{"formula": "orthorhombic BiNbO₄", "case": "n-type carriers", "xc": "r2SCAN with spin–orbit coupling", "Seebeck coefficient at 600 K (doping 1e+18 per cm³) [μV/K]": -747, "Seebeck coefficient at 600 K (doping 1e+19 per cm³) [μV/K]": -549, "Seebeck coefficient at 600 K (doping 1e+20 per cm³) [μV/K]": -352, "Seebeck coefficient at 600 K (doping 1e+21 per cm³) [μV/K]": -161}